Computed values

Within HSE06, Ca3PBr3 in No. 221 is found to have a conventional cell volume (Z = 1) of 203.7 Å³ and a volume per atom of 29.09 Å³.
Within PBEsol, Sc2Al3InTe8 in C2/m is found to have a conventional cell volume (28 atoms) of 824.2 Å³.
Pt6Cd3Ag in Pm was studied in PET-MAD-S 1.6 (machine-learned potential), where its conventional cell volume equals 165.0 Å³ and its number of formula units Z equals 1.
Within r2SCANh, PbIn26N27 in No. 216 is found to have a conventional cell volume (216 atoms) of 3365 Å³.
In3GaS4 in No. 6 was studied in PET-OMat-S+D3(BJ) (machine-learned potential), where its conventional cell volume equals 199.2 Å³, its number of formula units Z equals 1 and its volume per atom equals 24.90 Å³.
Within r²SCAN, Au4Si2TeSe5 in No. 8 is found to have a conventional cell volume (24 atoms) of 642.6 Å³.
Within rev-vdW-DF2, TiSe5 in No. 63 is found to have a conventional cell volume of 581.8 Å³, a number of atoms in the cell of 24 and a volume per atom of 24.24 Å³.
Bi2MgTiO6 in No. 146 was studied in HSE06, where its conventional cell volume (hexagonal axes, 30 atoms) equals 379.2 Å³.
Within r²SCAN, FeBi2 in No. 140 is found to have a conventional cell volume of 286.8 Å³ and a number of formula units Z of 4.
Within HSE06, LaSbO4 in No. 88 is found to have a conventional cell volume of 343.2 Å³ and a number of formula units Z of 4.
Within rev-vdW-DF2, Mo3VTe8 in No. 44 is found to have a conventional cell volume of 600.7 Å³, a number of atoms in the cell of 24 and a volume per atom of 25.03 Å³.
BaSrIn2 in No. 123 was studied in rMS-RPBEl, where its conventional cell volume equals 148.3 Å³ and its number of formula units Z equals 1.
Cd4GeTe2Se4 in Cc was studied in HSE06+D3, where its conventional cell volume equals 1207 Å³ and its number of atoms in the cell equals 44.
Within r²SCAN, Ag6MnF12 in No. 148 is found to have a conventional cell volume (hexagonal axes, 57 atoms) of 828.2 Å³.
TiPtSi2 in Pmn21 was studied in PET-OMAD-S (machine-learned potential), where its conventional cell volume equals 112.8 Å³, its number of atoms in the cell equals 8 and its volume per atom equals 14.10 Å³.
Ta2Pt4Ni3 in No. 12 was studied in PET-OMat-S (machine-learned potential), where its conventional cell volume (18 atoms) equals 258.7 Å³.